Calculated properties

Be2MgP2 (P-3m1, No. 164), substitutional Li impurity at the Mg site by a hydrogen-like model (on r²SCAN's band mass) (remark: a hydrogen-like estimate) -> acceptor ionization energy 0.03 eV, deepest defect level measured from the nearest band edge 0.03 eV